DFT results

amorphous Sn63Ga27W10 oxide / r2SCAN+rVV10 (remark: a learned potential made the glass) / harmonic heat capacity (100 K) 0.159 J/(g K) / harmonic heat capacity (150 K) 0.239 J/(g K) / harmonic heat capacity (200 K) 0.301 J/(g K) / harmonic heat capacity (250 K) 0.349 J/(g K) / harmonic heat capacity (300 K) 0.384 J/(g K) / harmonic heat capacity (400 K) 0.430 J/(g K)
glassy 84SiO$_{2}$–16BaO (mol%) / r2SCAN+rVV10 (remark: a learned potential made the glass) / harmonic heat capacity (500 K) 0.754 J/(g K) / harmonic heat capacity (600 K) 0.800 J/(g K)
amorphous Zr76Cu24 / r2SCAN (remark: a learned potential made the glass) / harmonic heat capacity (100 K) 0.215 J/(g K) / harmonic heat capacity (150 K) 0.254 J/(g K) / harmonic heat capacity (200 K) 0.271 J/(g K) / harmonic heat capacity (250 K) 0.279 J/(g K) / harmonic heat capacity (300 K) 0.284 J/(g K) / harmonic heat capacity (400 K) 0.288 J/(g K)
glassy 23.5In$_{2}$O$_{3}$–43.2SnO$_{2}$–33.3ZnO (mol%) / r2SCAN+rVV10 (remark: a learned potential made the glass) / harmonic heat capacity (100 K) 0.175 J/(g K) / harmonic heat capacity (150 K) 0.253 J/(g K) / harmonic heat capacity (200 K) 0.313 J/(g K) / harmonic heat capacity (250 K) 0.357 J/(g K) / harmonic heat capacity (300 K) 0.389 J/(g K) / harmonic heat capacity (400 K) 0.428 J/(g K)
glassy Hf$_{0.54}$Si$_{0.25}$Al$_{0.21}$O$_{1.153}$N$_{0.494}$ / r2SCAN+rVV10 (remark: a learned potential made the glass) / harmonic heat capacity (500 K) 0.417 J/(g K) / harmonic heat capacity (600 K) 0.436 J/(g K)
glassy Al$_{0.75}$Sr$_{0.15}$La$_{0.1}$O$_{0.773}$N$_{0.435}$ / r2SCAN+rVV10 (remark: a learned potential made the glass) / harmonic heat capacity (100 K) 0.202 J/(g K) / harmonic heat capacity (150 K) 0.323 J/(g K) / harmonic heat capacity (200 K) 0.427 J/(g K) / harmonic heat capacity (250 K) 0.510 J/(g K) / harmonic heat capacity (300 K) 0.574 J/(g K) / harmonic heat capacity (400 K) 0.663 J/(g K)
glassy 71SnO$_{2}$–18.7Ga$_{2}$O$_{3}$–10.3Al$_{2}$O$_{3}$ (mol%) / r2SCAN+rVV10 (remark: a learned potential made the glass) / harmonic heat capacity (100 K) 0.167 J/(g K) / harmonic heat capacity (150 K) 0.258 J/(g K) / harmonic heat capacity (200 K) 0.331 J/(g K) / harmonic heat capacity (250 K) 0.387 J/(g K) / harmonic heat capacity (300 K) 0.429 J/(g K) / harmonic heat capacity (400 K) 0.483 J/(g K)
glassy 87SiO$_{2}$–13GeO$_{2}$ (mol%) / r2SCAN+rVV10 (remark: a learned potential made the glass; the cells have voids) / harmonic heat capacity (100 K) 0.251 J/(g K) / harmonic heat capacity (150 K) 0.390 J/(g K) / harmonic heat capacity (200 K) 0.505 J/(g K) / harmonic heat capacity (250 K) 0.602 J/(g K) / harmonic heat capacity (300 K) 0.684 J/(g K) / harmonic heat capacity (400 K) 0.810 J/(g K)
a-Fe$_{70}$B$_{25}$Co$_{5}$ / r2SCAN (remark: a learned potential made the glass) / harmonic heat capacity (500 K) 0.521 J/(g K) / harmonic heat capacity (600 K) 0.531 J/(g K)
glassy 78TiO$_{2}$–22Y$_{2}$O$_{3}$ (mol%) / r2SCAN+rVV10 (remark: a learned potential made the glass) / harmonic heat capacity (500 K) 0.681 J/(g K) / harmonic heat capacity (600 K) 0.705 J/(g K)
amorphous Ca70Mg30 / r2SCAN (remark: a learned potential made the glass) / harmonic heat capacity (100 K) 0.532 J/(g K) / harmonic heat capacity (150 K) 0.617 J/(g K) / harmonic heat capacity (200 K) 0.653 J/(g K) / harmonic heat capacity (250 K) 0.671 J/(g K) / harmonic heat capacity (300 K) 0.682 J/(g K) / harmonic heat capacity (400 K) 0.692 J/(g K)
glassy 46Ga$_{2}$O$_{3}$–46.7ZnO–7.3MgO (mol%) / r2SCAN+rVV10 (remark: a learned potential made the glass) / harmonic heat capacity (500 K) 0.591 J/(g K) / harmonic heat capacity (600 K) 0.611 J/(g K)
glassy Si$_{0.6}$Al$_{0.4}$O$_{1.668}$N$_{0.088}$ / r2SCAN+rVV10 (remark: a learned potential made the glass) / harmonic heat capacity (100 K) 0.251 J/(g K) / harmonic heat capacity (150 K) 0.409 J/(g K) / harmonic heat capacity (200 K) 0.545 J/(g K) / harmonic heat capacity (250 K) 0.659 J/(g K) / harmonic heat capacity (300 K) 0.753 J/(g K) / harmonic heat capacity (400 K) 0.893 J/(g K)
glassy 51.5Nb$_{2}$O$_{5}$–21.2TiO$_{2}$–16.7WO$_{3}$–10.6SiO$_{2}$ (mol%) / r2SCAN+rVV10 (remark: a learned potential made the glass; the cells have voids) / harmonic heat capacity (100 K) 0.198 J/(g K) / harmonic heat capacity (150 K) 0.297 J/(g K) / harmonic heat capacity (200 K) 0.373 J/(g K) / harmonic heat capacity (250 K) 0.432 J/(g K) / harmonic heat capacity (300 K) 0.476 J/(g K) / harmonic heat capacity (400 K) 0.536 J/(g K)
glassy 53.8In$_{2}$O$_{3}$–36.9GeO$_{2}$–9.2ZrO$_{2}$ (mol%) / r2SCAN+rVV10 (remark: a learned potential made the glass) / harmonic heat capacity (100 K) 0.175 J/(g K) / harmonic heat capacity (150 K) 0.254 J/(g K) / harmonic heat capacity (200 K) 0.314 J/(g K) / harmonic heat capacity (250 K) 0.358 J/(g K) / harmonic heat capacity (300 K) 0.391 J/(g K) / harmonic heat capacity (400 K) 0.433 J/(g K)
glassy Ti$_{33.33}$O$_{66.67}$ / r2SCAN+rVV10 (remark: a learned potential made the glass) / harmonic heat capacity (500 K) 0.822 J/(g K) / harmonic heat capacity (600 K) 0.853 J/(g K)